1. osmium digermanide in C2/m: r2SCAN meta-GGA spin polarisation of the current, negative for the minority spin 0.00 %, lowest plasma frequency of any direction 0.47 eV, highest plasma frequency of any direction 1.06 eV, resistivity times mean free path 185.0 10⁻¹⁶ Ω m², resistivity times mean free path, along the best axis 106.0 10⁻¹⁶ Ω m², resistivity times mean free path, along the worst axis 424.7 10⁻¹⁶ Ω m²
2. HfTi3N in Pmn21: r2SCAN meta-GGA spin polarisation of the current, negative for the minority spin 0.00 %, lowest plasma frequency of any direction 1.22 eV, highest plasma frequency of any direction 2.37 eV, resistivity times mean free path 29.2 10⁻¹⁶ Ω m², resistivity times mean free path, along the best axis 20.8 10⁻¹⁶ Ω m², resistivity times mean free path, along the worst axis 57.2 10⁻¹⁶ Ω m²
3. ScTe in P63/mmc: r2SCAN meta-GGA spin polarisation of the current, negative for the minority spin 0.00 %, lowest plasma frequency of any direction 1.74 eV, highest plasma frequency of any direction 2.53 eV, resistivity times mean free path 30.5 10⁻¹⁶ Ω m², resistivity times mean free path, along the best axis 26.6 10⁻¹⁶ Ω m², resistivity times mean free path, along the worst axis 42.9 10⁻¹⁶ Ω m²
4. CaAu₂Si in Cmcm: r2SCAN meta-GGA spin polarisation of the current, negative for the minority spin 0.00 %, lowest plasma frequency of any direction 4.86 eV, highest plasma frequency of any direction 5.50 eV, resistivity times mean free path 14.1 10⁻¹⁶ Ω m², resistivity times mean free path, along the best axis 13.8 10⁻¹⁶ Ω m², resistivity times mean free path, along the worst axis 14.8 10⁻¹⁶ Ω m²
5. TiHg₂ in P3̄m1: r2SCAN meta-GGA spin polarisation of the current, negative for the minority spin 0.00 %, lowest plasma frequency of any direction 3.32 eV, highest plasma frequency of any direction 5.03 eV, resistivity times mean free path 12.3 10⁻¹⁶ Ω m², resistivity times mean free path, along the best axis 7.7 10⁻¹⁶ Ω m², resistivity times mean free path, along the worst axis 17.6 10⁻¹⁶ Ω m²
6. MoBe in Pm3̄m: r2SCAN meta-GGA spin polarisation of the current, negative for the minority spin 0.00 %, lowest plasma frequency of any direction 7.80 eV, highest plasma frequency of any direction 7.80 eV, resistivity times mean free path 5.2 10⁻¹⁶ Ω m², resistivity times mean free path, along the best axis 5.2 10⁻¹⁶ Ω m², resistivity times mean free path, along the worst axis 5.2 10⁻¹⁶ Ω m²